First-principles data

Crystal, Space group, Case, Method, Result
Fr2AuBr, "R-3m, #166", -, r²SCAN+rVV10, zz component of the Fr electric-field-gradient tensor in its principal axis system -0.48 ×10²¹ V/m²; asymmetry parameter of the electric field gradient at Fr 0.00; zz component of the Br electric-field-gradient tensor in its principal axis system 0.105 ×10²¹ V/m²; asymmetry parameter of the electric field gradient at Br 0.00; Br quadrupolar coupling constant C_Q (absolute value) 0.784 MHz; max. NQR freq. (Br) 0.392 MHz
CaAuAl3, "I4mm, #107", -, r2SCAN, reflectivity for light of wavelength 450 nm 58 %; reflectivity for light of wavelength 550 nm 59 %; reflectivity for light of wavelength 633 nm 59 %; reflectivity for light of wavelength 650 nm 58 %
Hf2TiAlN, "P4/mmm, #123", -, r2SCAN, reflectivity for light of wavelength 450 nm 51 %; reflectivity for light of wavelength 550 nm 49 %; reflectivity for light of wavelength 633 nm 45 %; reflectivity for light of wavelength 650 nm 45 %
CaCeY7Mn7O24, "P1, #1", -, r²SCANh, computed electronic band gap 0.30 eV
Mn2Ir, "Cmcm, #63", -, "PBEsol+DMFT at 600 K with a fixed double counting, paramagnetic", DMFT bandgap E_g in the PM phase 0.0 eV; largest equal-time local moment along one axis in DMFT 3.62 μB; largest persistent on-site moment along one axis in the paramagnetic DMFT solution 3.40 μB
KSrPO4, "Pnma, #62", -, r2SCAN, average net Bader charge per K atom 0.85 e; average net Bader charge per Sr atom 1.68 e; average net Bader charge per P atom 3.85 e; average net Bader charge per O atom -1.60 e
Ba2Pt3SnO12, "Cm, #8", -, HSE06, computed E_g (direct) 0.23 eV
Sr2CeS4, "Pbam, #55", -, r²SCAN+rVV10 shifted to the HSE06 gap, computed absorption threshold measured from the band-gap energy 0.20 eV; threshold energy for direct absorption of 10 per micrometer 2.90 eV; direct absorption coefficient at 589 nm 0.00 per μm; ideal solar conversion efficiency of a 0.5 micron thick PV cell without phonon-assisted absorption 12.0 %
Pb2EuAtF5, "P4/nmm, #129", -, r2SCAN, formation energy from the elements -2.72 eV per atom
La2RhSi3, "P6/mmm, #191", "(10-10)-oriented surface, terminated by a half-occupied layer of La, with 2 Si beneath", r2SCAN, E_vac − E_F 2.60 eV
Tc2Ru5Ir, Amm2, -, r2SCAN, average net Bader charge per Tc atom 0.45 e; average net Bader charge per Ru atom -0.06 e; average net Bader charge per Ir atom -0.57 e
Gd2Cu(SeO3)4, "P21/c, #14", -, HSE06, computed E_g (direct) 3.92 eV
TiRhPdZn, "F-43m, #216", -, r2SCAN, wavelength of the dip in reflectivity 530 nm; R_min at the reflectivity dip 45 %
Sc2CoInC, "P4/mmm, #123", -, r2SCAN, shortest Co–C distance 1.92 angstrom; shortest Sc–C distance 2.29 angstrom; shortest Sc–In distance 2.99 angstrom
C5H3IN2O2, "P1, #1", 4 GPa, r²SCAN+D3(BJ)-ATM+SOC, hole effective mass m_h* harmonically averaged over directions 1.102 m_e
BaTb2O4, "Pnma, #62", -, r2SCAN, K/G 1.99; speed of longitudinal sound waves 5.16 km s⁻¹; speed of sound (transverse waves) 2.83 km s⁻¹; average sound velocity 3.15 km s⁻¹; Debye temperature θ_D 374 K; κ_min 0.96 W/mK